First-principles data

Within WC, LaPt₃ [Pm3̄m, No. 221] is found to have a unit-cell volume of 73.05 Å³ and a number of formula units Z of 1. vacancy-ordered double perovskite cesium hexachloroplumbate(IV) [Fm3̄m, No. 225] was studied in MACE-MPA-0+D3(BJ) (machine-learned potential), where its unit-cell volume (Z = 4) equals 1175 Å³ and its volume per atom equals 32.64 Å³. Nb₃WO₈ [C2/m, No. 12] was studied in r2SCAN, where its unit-cell volume equals 278.0 Å³ and its number of formula units Z equals 2. Within SevenNet-0 (machine-learned potential), Cs₂CuBiF₆ [P4/mmm, No. 123] is found to have a unit-cell volume (Z = 1) of 212.6 Å³. Sc3PtCu2 [P2/m] was studied in SevenNet-l3i5 (machine-learned potential), where its unit-cell volume equals 105.5 Å³ and its number of formula units Z equals 1. BaMoAsO₆ [P3̄1c, No. 163] was studied in r2SCAN, where its unit-cell volume equals 261.6 Å³ and its number of formula units Z equals 2. PdAl₂Cl₈ [P2₁/c, No. 14] was studied in r²SCAN+rVV10, where its unit-cell volume (Z = 2) equals 587.0 Å³ and its volume per atom equals 26.68 Å³. Within r2SCAN, Li₄TaO₅ [I4/m, No. 87] is found to have a unit-cell volume (Z = 2) of 180.4 Å³.